r2SCAN gives Ni4TmAs2 (P42/mnm, tetragonal) an energy above the hull (EAH) of 0.0 meV atom⁻¹, a DOS at EF of 0.67 per eV per atom, a Sommerfeld parameter γ from the bare DOS at EF of 10.99 mJ/(mol K²) and a mass per unit volume of 9.65 g/cm^3. r2SCAN gives AlPtScSi (Cmc21, orthorhombic) an energy above the hull (EAH) of 89 meV atom⁻¹, an E_coh per atom of 5.47 eV atom⁻¹, a DOS at EF of 0.25 per eV per atom, a Sommerfeld parameter γ from the bare DOS at EF of 2.32 mJ/(mol K²), a mass per unit volume of 7.53 g/cm^3 and a spin-orbit-corrected formation energy per atom of -0.975 eV atom⁻¹. r2SCAN gives AlZnYGe2 (P3m1, trigonal) an energy above the hull (EAH) of 0.0 meV atom⁻¹, an E_coh per atom of 3.91 eV atom⁻¹, a DOS at EF of 0.16 per eV per atom, a Sommerfeld parameter γ from the bare DOS at EF of 1.85 mJ/(mol K²) and a mass per unit volume of 5.30 g/cm^3. r2SCAN+rVV10 gives SnMn4Te8 (R-3m, rhombohedral) an energy above the hull (EAH) of 53 meV atom⁻¹, an E_coh per atom of 3.23 eV atom⁻¹, a DOS at EF of 0.41 per eV per atom, a Sommerfeld parameter γ from the bare DOS at EF of 12.5 mJ/(mol K²), a mass per unit volume of 5.97 g/cm^3 and a spin-orbit-corrected formation energy per atom of -0.362 eV atom⁻¹. r2SCAN predicts that Mg2Ag5Sn2 (Amm2) has an energy above the hull (EAH) of 108 meV atom⁻¹, an E_coh per atom of 2.70 eV atom⁻¹, a DOS at EF of 0.32 per eV per atom, a Sommerfeld parameter γ from the bare DOS at EF of 6.75 mJ/(mol K²), a mass per unit volume of 7.61 g/cm^3 and a spin-orbit-corrected formation energy per atom of -0.004 eV atom⁻¹. r2SCAN predicts that Pt3Ni2Ca (P6/mmm, hexagonal) has an energy above the hull (EAH) of 63 meV atom⁻¹, an E_coh per atom of 5.24 eV atom⁻¹, a DOS at EF of 0.58 per eV per atom, a Sommerfeld parameter γ from the bare DOS at EF of 8.22 mJ/(mol K²), a mass per unit volume of 12.54 g/cm^3 and a spin-orbit-corrected formation energy per atom of -0.494 eV atom⁻¹. r2SCAN gives ordered CuIn1.5Ga4.5 (Immm, orthorhombic) an energy above the hull (EAH) of 93 meV atom⁻¹, an E_coh per atom of 2.85 eV atom⁻¹, a DOS at EF of 0.34 per eV per atom, a Sommerfeld parameter γ from the bare DOS at EF of 5.60 mJ/(mol K²) and a mass per unit volume of 7.02 g/cm^3. r2SCAN+rVV10 predicts that Y8PdTe4Se3 (R-3m) has an energy above the hull (EAH) of 25 meV atom⁻¹, an E_coh per atom of 5.25 eV atom⁻¹, a DOS at EF of 0.41 per eV per atom, a Sommerfeld parameter γ from the bare DOS at EF of 15.5 mJ/(mol K²), a mass per unit volume of 6.10 g/cm^3 and a spin-orbit-corrected formation energy per atom of -1.667 eV atom⁻¹. r2SCAN predicts that Rh4La2GeSb3 (P-4m2, tetragonal) has an energy above the hull (EAH) of 13 meV atom⁻¹, an E_coh per atom of 5.06 eV atom⁻¹, a DOS at EF of 0.50 per eV per atom, a Sommerfeld parameter γ from the bare DOS at EF of 11.9 mJ/(mol K²), a mass per unit volume of 8.91 g/cm^3 and a spin-orbit-corrected formation energy per atom of -0.943 eV atom⁻¹. r2SCAN gives Ni2CoCr (I-4m2, tetragonal) an energy above the hull (EAH) of 110 meV atom⁻¹, an E_coh per atom of 4.28 eV atom⁻¹, a DOS at EF of 0.97 per eV per atom, a Sommerfeld parameter γ from the bare DOS at EF of 9.16 mJ/(mol K²) and a mass per unit volume of 8.61 g/cm^3. r2SCAN gives InAuPt6 (P4/mmm, tetragonal) an energy above the hull (EAH) of 36 meV atom⁻¹, an E_coh per atom of 5.17 eV atom⁻¹, a DOS at EF of 0.94 per eV per atom, a Sommerfeld parameter γ from the bare DOS at EF of 17.68 mJ/(mol K²), a mass per unit volume of 19.25 g/cm^3 and a spin-orbit-corrected formation energy per atom of -0.164 eV atom⁻¹. r2SCAN predicts that Ga5La3 (Cmcm, orthorhombic) has an energy above the hull (EAH) of 57 meV atom⁻¹, an E_coh per atom of 3.98 eV atom⁻¹, a DOS at EF of 0.53 per eV per atom, a Sommerfeld parameter γ from the bare DOS at EF of 10.00 mJ/(mol K²) and a mass per unit volume of 6.37 g/cm^3. r2SCAN gives Al12Mg16Si (Cm, monoclinic) an energy above the hull (EAH) of 36 meV atom⁻¹, an E_coh per atom of 2.59 eV atom⁻¹, a DOS at EF of 0.37 per eV per atom, a Sommerfeld parameter γ from the bare DOS at EF of 25.2 mJ/(mol K²) and a mass per unit volume of 2.18 g/cm^3. r2SCAN predicts that Ti5RbSe8 (C2/m, monoclinic) has an energy above the hull (EAH) of 0.0 meV atom⁻¹, an E_coh per atom of 4.59 eV atom⁻¹, a DOS at EF of 0.40 per eV per atom, a Sommerfeld parameter γ from the bare DOS at EF of 13.3 mJ/(mol K²) and a mass per unit volume of 5.11 g/cm^3. r2SCAN predicts that Pt4TaZr (C2/m, monoclinic) has an energy above the hull (EAH) of 22 meV atom⁻¹, an E_coh per atom of 7.02 eV atom⁻¹, a DOS at EF of 0.28 per eV per atom, a Sommerfeld parameter γ from the bare DOS at EF of 3.90 mJ/(mol K²), a mass per unit volume of 17.33 g/cm^3 and a spin-orbit-corrected formation energy per atom of -0.932 eV atom⁻¹. r2SCAN gives Mo5W2 (R-3m, rhombohedral) an energy above the hull (EAH) of 3 meV atom⁻¹, an E_coh per atom of 6.30 eV atom⁻¹, a DOS at EF of 0.50 per eV per atom, a Sommerfeld parameter γ from the bare DOS at EF of 8.26 mJ/(mol K²), a mass per unit volume of 12.79 g/cm^3 and a spin-orbit-corrected formation energy per atom of 0.005 eV atom⁻¹. r2SCAN predicts that MnTi3B4 (Pmmm, orthorhombic) has an energy above the hull (EAH) of 17 meV atom⁻¹, an E_coh per atom of 6.12 eV atom⁻¹, a DOS at EF of 0.25 per eV per atom, a Sommerfeld parameter γ from the bare DOS at EF of 4.80 mJ/(mol K²) and a mass per unit volume of 5.16 g/cm^3. r2SCAN gives Al2GaCa6 (Immm, orthorhombic) an energy above the hull (EAH) of 72 meV atom⁻¹, an E_coh per atom of 2.71 eV atom⁻¹, a DOS at EF of 0.57 per eV per atom, a Sommerfeld parameter γ from the bare DOS at EF of 12.06 mJ/(mol K²) and a mass per unit volume of 2.15 g/cm^3. r2SCAN gives Ir4CoSc5 (P4/mmm, tetragonal) an energy above the hull (EAH) of 15 meV atom⁻¹, an E_coh per atom of 6.30 eV atom⁻¹, a DOS at EF of 0.22 per eV per atom, a Sommerfeld parameter γ from the bare DOS at EF of 5.2 mJ/(mol K²), a mass per unit volume of 10.67 g/cm^3 and a spin-orbit-corrected formation energy per atom of -0.952 eV atom⁻¹. r2SCAN predicts that La5CaN6 (C2/m, monoclinic) has an energy above the hull (EAH) of 49 meV atom⁻¹, an E_coh per atom of 5.58 eV atom⁻¹, a DOS at EF of 0.23 per eV per atom, a Sommerfeld parameter γ from the bare DOS at EF of 6.4 mJ/(mol K²) and a mass per unit volume of 6.26 g/cm^3. r2SCAN predicts that Mo3N2 (R-3c, rhombohedral) has an energy above the hull (EAH) of 93 meV atom⁻¹, an E_coh per atom of 5.64 eV atom⁻¹, a DOS at EF of 0.61 per eV per atom, a Sommerfeld parameter γ from the bare DOS at EF of 7.20 mJ/(mol K²) and a mass per unit volume of 9.26 g/cm^3. r2SCAN gives La3Al (Pm-3m) an energy above the hull (EAH) of 39 meV atom⁻¹, an E_coh per atom of 4.07 eV atom⁻¹, a DOS at EF of 1.45 per eV per atom, a Sommerfeld parameter γ from the bare DOS at EF of 13.64 mJ/(mol K²) and a mass per unit volume of 5.95 g/cm^3. Experimentally, La3Al (Pm-3m) has a density of 5.576 g/cm³ (cubic, X-ray density). r2SCAN predicts that MnMgP (P4/nmm, tetragonal) has an energy above the hull (EAH) of 67 meV atom⁻¹, an E_coh per atom of 3.35 eV atom⁻¹, a DOS at EF of 0.39 per eV per atom, a Sommerfeld parameter γ from the bare DOS at EF of 2.76 mJ/(mol K²) and a mass per unit volume of 3.95 g/cm^3. r2SCAN+rVV10 gives Ag5Cl7 (P-1, triclinic) an energy above the hull (EAH) of 5 meV atom⁻¹, an E_coh per atom of 2.73 eV atom⁻¹, a DOS at EF of 0.31 per eV per atom, a Sommerfeld parameter γ from the bare DOS at EF of 8.8 mJ/(mol K²) and a mass per unit volume of 5.06 g/cm^3. r2SCAN gives NiCoY2B2N2 (P-4m2, tetragonal) an energy above the hull (EAH) of 0.0 meV atom⁻¹, an E_coh per atom of 6.13 eV atom⁻¹, a DOS at EF of 0.38 per eV per atom, a Sommerfeld parameter γ from the bare DOS at EF of 7.12 mJ/(mol K²) and a mass per unit volume of 6.37 g/cm^3. r2SCAN predicts that Sr2NiCuGa2 (Ibam) has an energy above the hull (EAH) of 53 meV atom⁻¹, an E_coh per atom of 3.30 eV atom⁻¹, a DOS at EF of 0.71 per eV per atom, a Sommerfeld parameter γ from the bare DOS at EF of 10.08 mJ/(mol K²) and a mass per unit volume of 5.20 g/cm^3. r2SCAN gives Ga2Pt2MgY (P-3m1, trigonal) an energy above the hull (EAH) of 10 meV atom⁻¹, an E_coh per atom of 4.79 eV atom⁻¹, a DOS at EF of 0.43 per eV per atom, a Sommerfeld parameter γ from the bare DOS at EF of 6.12 mJ/(mol K²), a mass per unit volume of 9.79 g/cm^3 and a spin-orbit-corrected formation energy per atom of -0.966 eV atom⁻¹. r2SCAN gives AuNiNb (P-6m2, hexagonal) an energy above the hull (EAH) of 99 meV atom⁻¹, an E_coh per atom of 4.96 eV atom⁻¹, a DOS at EF of 0.74 per eV per atom, a Sommerfeld parameter γ from the bare DOS at EF of 5.25 mJ/(mol K²), a mass per unit volume of 12.83 g/cm^3 and a spin-orbit-corrected formation energy per atom of -0.157 eV atom⁻¹. r2SCAN predicts that ordered Hf0.5Ti0.5CoIrAl (P-4m2, tetragonal) has an energy above the hull (EAH) of 5 meV atom⁻¹, an E_coh per atom of 6.12 eV atom⁻¹, a DOS at EF of 0.28 per eV per atom, a Sommerfeld parameter γ from the bare DOS at EF of 2.60 mJ/(mol K²), a mass per unit volume of 11.48 g/cm^3 and a spin-orbit-corrected formation energy per atom of -0.875 eV atom⁻¹. r2SCAN predicts that Mg11Pd4Au9 (Cmmm) has an energy above the hull (EAH) of 43 meV atom⁻¹, an E_coh per atom of 3.34 eV atom⁻¹, a DOS at EF of 0.30 per eV per atom, a Sommerfeld parameter γ from the bare DOS at EF of 17.0 mJ/(mol K²), a mass per unit volume of 9.96 g/cm^3 and a spin-orbit-corrected formation energy per atom of -0.591 eV atom⁻¹. r2SCAN+rVV10 predicts that BiSnInMg (P4mm, tetragonal) has an energy above the hull (EAH) of 117 meV atom⁻¹, an E_coh per atom of 2.64 eV atom⁻¹, a DOS at EF of 0.39 per eV per atom, a Sommerfeld parameter γ from the bare DOS at EF of 3.72 mJ/(mol K²), a mass per unit volume of 7.33 g/cm^3 and a spin-orbit-corrected formation energy per atom of -0.014 eV atom⁻¹. r2SCAN gives Ru3Mn3MgAs4 (P-6m2, hexagonal) an energy above the hull (EAH) of 59 meV atom⁻¹, an E_coh per atom of 4.19 eV atom⁻¹, a DOS at EF of 0.32 per eV per atom, a Sommerfeld parameter γ from the bare DOS at EF of 8.4 mJ/(mol K²) and a mass per unit volume of 7.79 g/cm^3.